Calculations on MgIn$_2$Se$_2$Te$_2$ (C2) with DFT-HSE06 yield a cell volume V (14 atoms) of 457.2 Å³.
Calculations on Ag$_2$BrCl (P4/mmm) with DFT-PBE yield a conventional cell volume of 94.00 Å³ and a number of formula units Z of 1.
With DFT-PBEsol, we obtain for Hf$_3$Ni (Cmcm) a unit cell volume of 298.1 Å³, a number of atoms in the cell of 16 and a volume per atom of 18.63 Å³.
With DFT-PBEsol, we obtain for CuAl$_3$Se (R-3m) a volume of the unit cell (hexagonal axes, 30 atoms) of 568.8 Å³.
With PET-OMAD-S (machine-learned potential), we obtain for RbKSc$_2$S$_4$ (P-6m2) a unit cell volume of 182.7 Å³ and a number of formula units Z of 1.
Calculations on Mn$_2$NiPt$_9$ (P-3m1) with DFT-HSE06 (remark: doubtful) yield a unit cell volume of 178.3 Å³ and a number of atoms in the cell of 12.
Calculations on Hg3AsS4Cl (P63mc) with r2SCAN+rVV10 yield a unit cell volume (Z = 2) of 433.8 Å³.
Calculations on ZrWSn$_2$Se$_8$ (C2/m) with DFT (LDA) yield a unit cell volume (Z = 2) of 583.7 Å³.
Calculations on Fe$_3$Co$_4$Ge (P4/mmm) with PET-OMat-S (machine-learned potential) yield a unit cell volume (8 atoms) of 93.23 Å³.
Calculations on scandium orthophosphate (P2$_1$/c) with DFT-r2SCAN yield a unit cell volume of 111.0 Å³, a number of atoms in the cell of 12 and a volume per atom of 9.247 Å³.
Calculations on Sc4GeSe3 (Cmmm) with DFT-r2SCAN yield a cell volume (Z = 2) of 330.0 Å³ and a volume per atom of 20.63 Å³.
Calculations on Al2TeSe4 (I4/m) with DFT-r2SCAN yield a volume of the conventional unit cell (14 atoms) of 376.1 Å³.
With GFN1-xTB (tight binding), we obtain for B2NP (R3m) a unit-cell volume (hexagonal axes) of 107.7 Å³, a number of formula units Z of 3 and a volume per atom of 8.972 Å³.
With DFT-r2SCAN, we obtain for Hf$_8$NiCo$_3$ (P4/mmm) a cell volume (12 atoms) of 213.6 Å³.
Calculations on NaFe$_2$O$_3$ (P-1) with DFT-r2SCAN yield a volume of the unit cell of 124.1 Å³, a number of atoms in the cell of 12 and a volume per atom of 10.34 Å³.
Calculations on Na$_2$MnSnS$_4$ (I-4) with DFT-PBEsol yield a cell volume V (16 atoms) of 395.0 Å³.